Computed values

Task: estimate the r2SCAN result for Ti3BeB5 (Pmma).
Answer: phonon-limited resistivity at 300 K along the most conductive direction (r2SCAN, with any spin-orbit correction) 7.32 micro-ohm cm

Task: estimate the r2SCAN result for Ti2SiN (P63/mmc).
Answer: phonon-limited resistivity at 300 K along the most conductive direction (r2SCAN, with any spin-orbit correction) 9.62 micro-ohm cm